Computed values

r²SCAN+rVV10 run on YBH (space group Cmcm) finished: theoretical density = 4.59 g cm⁻³, decomposition energy ΔEd (compound minus competing phases) = 56 meV atom⁻¹, cohesive energy per atom = 5.01 eV/atom, density of states at the Fermi energy = 0.39 per eV per atom
r2SCAN run on Y3CNF2 (space group P2_1/m) finished: theoretical density = 5.33 g cm⁻³, decomposition energy ΔEd (compound minus competing phases) = 27 meV atom⁻¹, cohesive energy per atom = 6.25 eV/atom
r2SCAN run on PtZnSi (space group Pnma) finished: width of the photon-energy range with indefinite permittivity = 0.00 eV, CIELAB chroma C*ab = 2, lightness index L* = 74, a* (+ red, − green) = 2, b* (yellowness/blueness) = -1, minimum plasma energy over polarizations = 4.08 eV
r²SCAN+U run on FeO (space group C2/c) finished: theoretical density = 5.79 g cm⁻³, decomposition energy ΔEd (compound minus competing phases) = 10 meV atom⁻¹; vs observed: FeO (wüstite, Fm-3m): density 5.7 g/cm³
r²SCAN+D4 run on B2PSb (space group R3m), +3% uniaxial strain along [0001] finished: volume = 15.0 A^3/atom
PBE run on La7Pt3 (space group P63mc) finished: magnetization M = 0.00 μB per atom
r²SCAN+D4 run on BiI3 (space group Cmcm) finished: magnetization M = 0.00 μB per atom
r2SCAN run on Ca3La3Sb4 (space group Amm2) finished: magnetization M = 0.12 μB per atom
PBE run on ordered In0.6Al0.4P0.6As0.4 (11-20) surface (space group R3m), film thickness 4.1 Å finished: conduction band minimum below the vacuum level = 3.61 eV
HSE06 run on RbLaTiO4 (space group P4/nmm) finished: magnetization M = 0.00 μB per atom
r2SCAN run on RbNp2O6 (space group P21/m) finished: maximum local moment m_max = 1.60 Bohr magnetons, μ0M = 0.00 T, E(lowest non-FM order) − E(FM) = -5 meV per magnetic atom
EAM (force field) run on Au3Pb (space group Pm-3m) finished: lowest zone-centre optic mode frequency (negative when imaginary) = 29.00 1/cm
PBEsol run on GePdSi (space group P4/nmm) finished: formation enthalpy = 0.00 eV/atom
derived from perturbation theory for the dielectric response (r²SCAN) run on KZrSnF7 (space group Cmcm) finished: maximum refractive index n over all polarization directions = 1.58, largest principal Born effective charge of Zr = 5.06 e
PBEsol run on CaAl2Si2-type BaMg2As2 (space group P-3m1) finished: lowest zone-centre optic mode frequency (negative when imaginary) = 91.93 1/cm, average κL at 300 K = 5.813 W/mK, basal-plane (⊥ c) lattice thermal conductivity at T = 300 K = 6.215 W/mK, lattice thermal conductivity in the c direction at 300 K = 5.008 W/mK, κl,avg (300 K, no isotope scattering) = 5.883 W/mK
r2SCAN run on LuRuRhSn (space group F-43m) finished: magnetization M = 0.00 μB per atom
PBEsol run on Ag3Sn (space group Pm-3m) (remark: doubtful) finished: average Fermi velocity = 11.73 10⁵ m/s
r²SCAN+U run on BaMnTc2O6 (space group R3) finished: magnetization M = 0.50 μB per atom
r²SCAN+rVV10 run on Li2PrIBr2 (space group R3m) finished: theoretical density = 4.97 g cm⁻³, decomposition energy ΔEd (compound minus competing phases) = 53 meV atom⁻¹
PET-OMAD-S (machine-learned potential) run on MoHfC2 (space group P-3m1) (remark: without LO-TO splitting) finished: maximum zone-center phonon frequency (no LO-TO splitting) = 656 1/cm
PBEsol run on Al2Ge (space group I4/mcm) finished: volume = 18.1 A^3/atom
PBEsol run on LiAsO3 (space group R-3c) finished: lowest zone-centre optic mode frequency (negative when imaginary) = -28.13 1/cm, mean electronic dielectric constant ε∞ = 3.886, long-wavelength refractive index n∞ averaged over polarisation directions = 1.971, linear birefringence (e-ray index minus o-ray index) = -0.144
HSE06 run on orthorhombic Ga2Se3 finished: magnetization M = 0.00 μB per atom
r²SCAN+rVV10 run on HgIn4P4S (space group R3m) finished: min ω_opt(Γ) = 22 1/cm, highest Γ-point phonon frequency including LO–TO splitting = 342 1/cm